cubic InSb(110)/tetragonal HgCdTe₂(100) [zincblende (110)] heterojunction, fit 4 by r2SCAN+rVV10 with HSE06 band edges (remark: this method missed its lab check) -> ΔE_v (InSb relative to HgCdTe₂) 0.47 eV, ΔE_c (InSb relative to HgCdTe₂) 0.12 eV
cubic Xe(110)/cubic InAs(110) heterojunction by r2SCAN+rVV10 with HSE06 band edges -> ΔE_v (Xe relative to InAs) -3.36 eV, ΔE_c (Xe relative to InAs) 3.32 eV